Calculated properties

1. MgRh$_{2}$Ga in Fm-3m: r²SCAN avg. Bader vol. (Mg) 4.8 Å³, avg. Bader vol. (Rh) 19.3 Å³, avg. Bader vol. (Ga) 12.1 Å³